Computed values

1. Cs3C2Br (Cm): diffusion Monte Carlo on cohesion (with LDA's fixed nodes) DMC atomization energy per atom 3.65 eV per atom
2. TiCrP (P-62m), +1.6% biaxial strain in the (0001) plane: MS-B86bl average DOS within approximately ±0.2 eV of the Fermi level 0.503 states/eV per atom, energy relative to the unstrained structure 7.811 meV/atom, average in-plane stress (tensile positive) 6.298 GPa
3. KNaLaNbO5 (P4/nmm, no. 129), point defect Ti_Nb: r2SCAN with HSE06 band edges (remark: further charges may be stable) Ec − ε(+/0) 4.20 eV, ε(0/−) − Ev 1.29 eV, Ec − ε(0/−) 3.78 eV
4. Ba2PdAg3Sb4 (P-4m2, no. 115), point defect Cu_Ag (4-fold site), 1 in 12: rev-vdW-DF2 average DOS within approximately ±0.4 eV of the Fermi level 0.412 states/eV per atom
5. Sc4SbSe2 (Cmcm): r²SCAN (remark: metallic, and in good metals electrons carry most of the heat) B/G ratio 2.32, longitudinal acoustic velocity 5.11 km/s, transverse elastic wave velocity vt 2.67 km/s, average sound velocity 2.99 km/s, Debye temperature 317 K, minimum phonon thermal conductivity 0.74 W m⁻¹ K⁻¹
6. Cs3Sc2NpSe6 (C2/m, no. 12): r2SCAN+rVV10 nearest-neighbour bond length d(Sc–Se) 2.76 Å, nearest-neighbour bond length d(Np–Se) 2.92 Å, nearest-neighbour bond length d(Cs–Se) 3.47 Å
7. Mn2Fe2AsS (Cmcm, no. 63), double counting: fixed, bands: r2scan, kelvin: 600: r2SCAN+DMFT at 600 K with a fixed double counting, paramagnetic, with an assumed rate for phonons electrical resistivity at 600 K from dynamical mean-field theory 247 μΩ cm, thermopower S (DMFT, PM phase, 600 K) -14 uV/K
8. a-Se45Te40Ge10As5: r2SCAN+rVV10 (remark: a learned potential made the glass) specific mass 4.94 g/cm^3
9. NdOBr (P4/nmm): r²SCAN electron Fröhlich parameter αe 2.86, electron polaron binding energy 108 meV, electron polaron effective mass 1.4 m0, αh 4.33, hole-polaron binding energy Eb 169 meV
10. InTa5S8 (C2/m, no. 12): r²SCAN average Bader charge of In 0.72 e, average Bader charge of Ta 1.65 e, average Bader charge of S -1.12 e
11. C2H6Hg (P2_1/c, no. 14), +1.12% shear strain between [001] and [010]: HSE06+D3 (remark: doubtful) harmonic mean of the directional hole effective masses 2.209 m0
12. HoMn2O5 (Pbam, no. 55): r2SCAN+U shifted to the HSE06 gap (remark: 4f levels left out) energy at which direct absorption first reaches 1 per micrometre 3.40 eV, theoretical absorption onset relative to the band gap 0.33 eV, energy at which direct absorption first reaches 10 per micrometre 3.70 eV, direct contribution to the absorption coefficient at 589 nm 0.00 per μm, ideal solar cell efficiency η (thickness L = 0.5 μm, direct absorption) 2.1 %
13. YMg2Zn4 (Immm, no. 71): r²SCAN reflectance at a wavelength of 450 nm 62 %, reflectance at a wavelength of 550 nm 65 %, reflectance at a wavelength of 633 nm 69 %, reflectance at a wavelength of 650 nm 69 %
14. Sr2Pd3GaSi4 (P-4m2, no. 115): r²SCAN plasma energy ħω_p 4.93 eV, rms electron group velocity at EF 7.12 ×10⁵ m/s, ρλ 14.7 ×10⁻¹⁶ Ω m², ωp,min 3.33 eV, ωp,max 5.56 eV, ρλ product along the best axis 11.8 ×10⁻¹⁶ Ω m²
15. YCoO3 (Pnma): r2SCAN+U effective LO phonon energy ħω_LO 64 meV
16. cadmium chromium selenide spinel: revPBE+D3 (remark: D3 may have made this false) a 10.637 Å [measured: a = 10.755 Å (spinel)]